Computed values

DFT-r2SCAN gives Pb<sub>3</sub>O<sub>4</sub> (#135) a unit cell volume (Z = 4) of 525.6 Å³.

DFT-r2SCAN gives Mg<sub>5</sub>CdTe<sub>2</sub>O<sub>12</sub> (#1) a cell volume (20 atoms) of 229.4 Å³.

vdW-DF-cx gives Mg<sub>2</sub>SeTe (#160) a conventional cell volume (hexagonal axes) of 367.2 Å³, a number of formula units Z of 3 and a volume per atom of 30.60 Å³.

DFT-r2SCAN gives Cr<sub>2</sub>B (#70) a volume of the conventional unit cell of 448.8 Å³ and a number of atoms in the cell of 48.

DFT-PBEsol predicts that VCrP (P-62m) has a conventional cell volume (9 atoms) of 104.5 Å³.

DFT-r2SCAN predicts that NbMnP (#11) has a volume of the conventional unit cell (Z = 6) of 243.2 Å³.

MACE-MPA-0 (machine-learned potential) gives SiGe (#44) a unit cell volume (8 atoms) of 183.5 Å³.

DFT-r2SCAN gives Hf3InN (Pm-3m) a cell volume V of 88.25 Å³ and a number of formula units Z of 1.

HSE06+D3(BJ) gives AsNS<sub>2</sub>F<sub>6</sub> (#12) a unit cell volume (20 atoms) of 320.3 Å³ and a volume per atom of 16.01 Å³.

r2SCAN+D3(BJ) predicts that CsOsF<sub>6</sub> (#166) has a cell volume V (hexagonal axes, Z = 3) of 437.0 Å³.

r2SCAN+rVV10 gives Cs4Sb2S5 (C2) a unit cell volume (22 atoms) of 841.7 Å³ and a volume per atom of 38.26 Å³.

EAM (force field) predicts that Co<sub>2</sub>Pt<sub>5</sub>Ni<sub>3</sub> (#12) has a unit cell volume of 254.5 Å³ and a number of formula units Z of 2.

DFT-r2SCAN gives ZrRuCoGe (#215) a unit cell volume (Z = 4) of 233.7 Å³.

SevenNet-l3i5 (machine-learned potential) gives Pb<sub>3</sub>ZrTi<sub>2</sub>O<sub>9</sub> (#25) a cell volume (Z = 1) of 217.2 Å³.

DFT (LDA) gives AlBAs<sub>2</sub> (#164) a conventional cell volume of 136.3 Å³ and a number of atoms in the cell of 8.

r2SCAN+rVV10 gives Pr<sub>2</sub>BeSb<sub>4</sub> (#115) a volume of the unit cell (7 atoms) of 185.6 Å³ and a volume per atom of 26.51 Å³.